Simulation summary

With r²SCAN, we obtain for AgAu$_4$Zn$_{15}$ (space group P4/mmm, no. 123) a worst-axis resistivity scaling figure of merit ρ$_0$ × λ of 10.9 ×10⁻¹⁶ Ω m². Calculations on Hf$_2$ZrMn$_9$ (space group R$\bar{3}$m, no. 166) with r²SCAN yield a maximum local spin magnetic moment μ$_{spin}$ within a sphere of 3.36 μ_B. Calculations on Bi$_{12}$ZnO$_{20}$ (space group I23, no. 197) with r²SCAN yield a J$_s$ of 0.035 T and a DOS spin polarization at E$_F$ of -56 %. With r2SCAN+rVV10, we obtain for CsMgZnCl$_5$ (space group C2/c, no. 15) a hole mass m$_h$ at 11 degrees from [101] of 2.8 m0, a m$_h$* along b of 5.4 m0 and a hole mass m$_h$ at 13 degrees from [10$\bar{1}$] of 9.3 m0. Calculations on Ta$_3$Ir$_4$Cu (space group Pmmm, no. 47) with PBEsol yield a min. optical phonon freq. at Γ (imag. as negative) of 74.24 cm⁻¹. With r2SCAN+rVV10 with HSE06 band edges, we obtain for a F atom occupying a Se lattice site (F$_\text{Se}$) in YPSe$_3$S (space group P$\bar{1}$, no. 2) (site 2i at 0.08 0.04 0.73) a 0–0 transition energy for hole capture starting from charge state -1 of 1.20 eV. With r2SCAN+rVV10, we obtain for Cs3SbO3 (space group P213) an electron density-of-states effective mass of 10 m0, a 300 K effective density of conduction-band states N$_C$ of 8.3e+20 cm⁻³, an energy offset of the second conduction band from the first of 0.00 eV, a hole mass of 4.1 m0, a hole DOS mass m$_{dh}$ of 7.6 m0 and a valence band effective density of states N$_v$ at 300 K of 5.3e+20 cm⁻³. Calculations on NaLa(CO$_3$)$_2$ (space group Pmc2$_1$, no. 26) with r²SCAN yield an average QTAIM charge of Na of 0.90 e, an average QTAIM charge of La of 2.29 e, an average QTAIM charge of C of 2.36 e and an average QTAIM charge of O of -1.32 e. Calculations on Cmcm BaPd(010) on F-43m GaP(110) with r2SCAN+rVV10 yield a shortest interatomic distance across the interface of 2.32 angstrom and an interfacial dipole shift of -2.55 eV. In the lab, CaRe2O8 (phase not stated) shows a density of 4.94 g/cm³. With r²SCAN, we obtain for CaRe$_2$O$_8$ (space group I$\bar{4}$, no. 82) a density ρ of 5.50 g cm⁻³ and a cohesive energy E$_c$ of 5.76 eV atom⁻¹. Calculations on non-crystalline 85.4HfO$_2$-10.4MgO-4.2La$_2$O$_3$ (mol%) with r2SCAN+rVV10 (remark: a learned potential made the glass) yield a density ρ of 8.95 g cm⁻³. Calculations on PdNiGe$_2$ (space group P2$_1$/m, no. 11) (at 6 GPa) with r²SCAN yield a mean atomic volume of 14.2 Å^3/atom. Calculations on SmNiRuGe2 (space group I-4m2) with optB88-vdW+U+SOC yield a density of states N(E) averaged over approximately E$_F$ ± 0.2 eV of 0.557 states/eV per atom, a maximum atom-resolved spin moment of 5.619 μ_B and a magnitude of the largest atomic orbital magnetic moment of 0.777 μ_B. With the study of doping limits (r2SCAN, against HSE06's band edges), we obtain for CaCu$_2$O$_4$ (space group I4$_1$/a, no. 88) an n-type pinning energy below the CBM of -1.55 eV and an E$_{pin}$(p-type) − E$_{VBM}$ of 0.58 eV. Calculations on Na$_2$Si$_2$O$_5$ (space group P2$_1$/c, no. 14) (at 600 K) with r²SCAN yield a median group speed of heat-carrying modes in the direction of poorest heat conduction of 2.2 km s⁻¹ and a median relaxation time of heat-carrying phonons along the lowest-κ direction of 3.4 ps. With PBEsol+DMFT at 600 K with a fixed double counting, we obtain for Ti4Co3Pd9 (space group P-3m1) (double counting: fixed, bands: pbesol, kelvin: 600) a proportion of states on the magnetic ions at the poorer edge of the DMFT band gap, defined as 0 if the gap is absent or set by a broad band of 0.00 %. Calculations on Hf$_2$IrAl$_3$ (space group R$\bar{3}$m, no. 166) with SCAN yield a mean atomic volume of 16.2 Å^3/atom. Calculations on Ca$_2$Mg(PO$_4$)$_2$·2H$_2$O (space group P$\bar{1}$, no. 2) (at 600 K) with r²SCAN yield a phonon frequency below which 50% of the heat is carried of 87 cm⁻¹ and a phonon frequency below which 90% of the heat is carried of 273 cm⁻¹. Calculations on Y$_4$C$_7$(10$\bar{2}$) (space group P2$_1$/c, no. 14) with r²SCAN yield a vacuum work function of 3.38 eV. With HSE06, we obtain for CuAlSeS(110) (space group I2$_1$2$_1$2$_1$, no. 24) (top layer CuAlSe$_2$, then CuAlS$_2$, from the bulk band edges) an E$_{vac}$ − E$_{VBM}$ of 6.20 eV. With r²SCAN, we obtain for Zn$_2$WMoN$_4$ (space group P$\bar{6}$m2, no. 187) a static dielectric constant of 30.1. Calculations on TaCo$_2$B (space group P2$_1$/c, no. 14) with r²SCAN (remark: metallic, and in good metals electrons carry most of the heat) yield a K/μ of 1.60, a longitudinal acoustic velocity of 6.37 km s⁻¹, a transverse sound velocity of 3.72 km s⁻¹, a mean sound velocity v$_m$ of 4.12 km s⁻¹, a Debye characteristic temperature of 557 K and a theoretical minimum κ$_L$ of 1.6 W/m·K. With r²SCAN, we obtain for novgorodovaite (Ca$_2$(C$_2$O$_4$)Cl$_2$·2H$_2$O) a lattice vibrational free energy at 50 K of 142 meV/atom, a lattice vibrational free energy at 100 K of 140 meV/atom, a lattice vibrational free energy at 200 K of 132 meV/atom, a lattice vibrational free energy at 298 K of 118 meV/atom, a lattice vibrational free energy at 600 K of 45 meV/atom and a lattice vibrational free energy at 1000 K of -98 meV/atom. With r²SCAN, we obtain for InGa5Sn4 (space group P4/mmm) a Fermi-level DOS projected onto In 5s orbitals (per eV per In atom) of 0.13, a Fermi-level DOS projected onto In 5p orbitals (per eV per In atom) of 0.28, a Fermi-level DOS projected onto Ga 4s orbitals (per eV per Ga atom) of 0.11, a Fermi-level DOS projected onto Ga 4p orbitals (per eV per Ga atom) of 0.31, a Fermi-level DOS projected onto Sn 5s orbitals (per eV per Sn atom) of 0.087 and a Fermi-level DOS projected onto Sn 5p orbitals (per eV per Sn atom) of 0.39.